Computed values

| crystal | symmetry | case | method | result |
|---|---|---|---|---|
| cubic AlP(110) on a cubic CaTe(100) substrate | - | - | r2SCAN+rVV10 | work of separation 0.340 J m-2; minimum distance across the interface d_min 2.82 Å; dipole potential step across the interface 0.879 eV |
| YSeF | P4/nmm | temperature: 300 | Boltzmann equation in PET-MAD, on a structure that the potential relaxed and DFT didn't | ratio of coherences' conductivity κC to total lattice thermal conductivity at room temperature (Boltzmann equation, machine-learned force field) 6.73 %; MLIP-BTE ratio of four-phonon to total scattering for heat-conducting modes at room temperature 6.9 %; MLIP-BTE mean free path Λ50 at 50% thermal conductivity accumulation at room temperature 7.6 nm; κL along a at room temperature (MLIP, BTE) 4.36 W/(m·K); lattice thermal conductivity κb at room temperature from BTE calculations with an ML potential 4.36 W/(m·K); c-axis lattice thermal conductivity at room temperature from the Boltzmann transport equation with a machine-learned potential 2.59 W/(m·K) |
| CaMo | P4/nmm | - | r2SCAN | max. atomic moment 0.08 μ_B; net magnetization 0.00 T; modulus of the electron spin polarization P(EF) 0.00 % |
| Y2SnSe4 | R-3m | - | HSE06 | calculated E_gap 1.5 eV |